Simulation summary

crystal & space group & functional & remark & result \\
\hline
MgCdZnO3 & Cm & MACE-MPA-0 (machine-learned potential) & - & unit cell volume 330.0 Å³; number of formula units Z 4; volume per atom 13.75 Å³ \\
hafnium titanium nitride HfTi$_5$N$_6$ & C2/m, #12 & r2SCAN & - & cell volume V 237.1 Å³; number of atoms in the cell 24; volume per atom 9.880 Å³ \\
CuZnAlBi2 & Pmmm & PBE+D3(BJ) & - & conventional cell volume 115.2 Å³; number of atoms in the cell 5 \\
iron titanium nitride FeTi$_6$N$_4$ & Cmcm, #63 & r2SCAN+rVV10 & - & unit-cell volume 474.3 Å³; number of atoms in the cell 44 \\
lithium germanide LiGe & I4$_1$/amd, #141 & r2SCAN & - & unit cell volume (8 atoms) 126.8 Å³ \\
chromium manganese aluminum boride CrMn$_2$AlB$_4$ & Pmmm, #47 & r2SCAN & - & unit cell volume 71.84 Å³; number of atoms in the cell 8 \\
C$_7$H$_7$ClN$_2$O & P$\bar{1}$, #2 & vdW-DF3-opt2 & - & unit-cell volume (Z = 2) 348.4 Å³ \\
Ir-Sn compound IrSn$_2$ & Fm$\bar{3}$m, #225 & r2SCAN & - & conventional cell volume 258.1 Å³; number of atoms in the cell 12 \\
zirconium hafnium carbide ZrHf$_2$C$_3$ & C2/m, #12 & PBE & - & unit cell volume (12 atoms) 152.8 Å³ \\
Sr$_2$PbBi$_2$Si$_3$O$_{12}$ & P$\bar{1}$, #2 & r2SCAN & - & conventional cell volume (40 atoms) 598.0 Å³ \\
tungsten molybdenum silicide WMo$_2$Si$_6$ & C222, #21 & PET-OMat-S (machine-learned potential) & - & volume of the conventional unit cell 244.0 Å³; number of formula units Z 2 \\
CdHgS2 & P3m1 & PBE & - & volume of the unit cell 106.3 Å³; number of formula units Z 1 \\
lithium gallium hydride LiGaH$_4$ & I4$_1$/amd, #141 & r2SCAN & - & cell volume (Z = 4) 250.1 Å³; volume per atom 10.42 Å³ \\
HgZn4Te5 & Imm2 & PET-OMAD-S (machine-learned potential) & - & cell volume 584.1 Å³; number of atoms in the cell 20 \\
lanthanum osmium silicide LaOs$_3$Si$_2$ & P6/mmm, #191 & PET-OMat-S (machine-learned potential) & - & unit cell volume 102.5 Å³; number of atoms in the cell 6; volume per atom 17.09 Å³ \\
L12 Sc$_3$In & - & r2SCAN & - & conventional cell volume (4 atoms) 92.64 Å³ \\
Ti$_3$Ir$_2$PdGaAl$_2$ & Amm2, #38 & SevenNet-l3i5 (machine-learned potential) & - & volume of the conventional unit cell 275.9 Å³; number of atoms in the cell 18 \\
tungsten molybdenum nitride WMo$_2$N$_3$ & P$\bar{6}$m2, #187 & PET-MAD-S 1.6 (machine-learned potential) & - & volume of the conventional unit cell (6 atoms) 60.69 Å³ \\
C15 HfCo2 & Fd-3m & r2SCAN0 & - & cell volume V 363.6 Å³; number of formula units Z 8 \\
zirconium arsenide ZrAs & Fm$\bar{3}$m, #225 & r2SCAN & - & unit cell volume (8 atoms) 162.7 Å³ \\
calcium rhodium cobalt phosphide CaRhCoP$_2$ & I$\bar{4}$m2, #119 & LDA & - & unit cell volume 141.4 Å³; number of formula units Z 2 \\
cubic Na$_3$SbSe$_4$ & - & PBEsol & - & volume of the conventional unit cell 404.9 Å³; number of atoms in the cell 16; volume per atom 25.31 Å³ \\
gallium aluminum arsenide Ga$_2$AlAs$_3$ & Pmm2, #25 & PET-OMAD-S (machine-learned potential) & - & unit-cell volume (Z = 2) 273.6 Å³ \\
RuSbAs & P2$_1$/c, #14 & r2SCAN & - & unit-cell volume 229.3 Å³; number of atoms in the cell 12 \\
D022 TaAl$_3$ & - & rev-vdW-DF2 & - & unit cell volume 126.2 Å³; number of atoms in the cell 8 \\
Sc6InN7 & R-3m & PBEsol & - & volume of the unit cell (hexagonal axes) 478.4 Å³; number of atoms in the cell 42 \\
Mo-Rh-Ni compound Mo$_2$RhNi & Pmmm, #47 & BEEF-vdW & - & unit cell volume 56.60 Å³; number of atoms in the cell 4 \\
La3ThZn2 & Fmm2 & PET-MAD-S 1.6 (machine-learned potential) & doubtful: it relaxed to a cell whose proportions differ from the given one's by over 8% & conventional cell volume 680.5 Å³; number of formula units Z 4 \\
fcc Ag & - & PBE & - & cell volume 71.26 Å³; number of atoms in the cell 4; volume per atom 17.81 Å³ \\
Hf4Pt4InSb3 & P-43m & r2SCAN & - & unit cell volume 258.1 Å³; number of formula units Z 1; volume per atom 21.51 Å³ \\
Nb3NiAl2N & Fd-3m & r2SCAN & - & cell volume V 1541 Å³; number of atoms in the cell 112 \\
magnesium gallium telluride MgGa$_2$Te$_4$ & I$\bar{4}$, #82 & r2SCAN+rVV10 & - & volume of the unit cell (Z = 2) 446.7 Å³ \\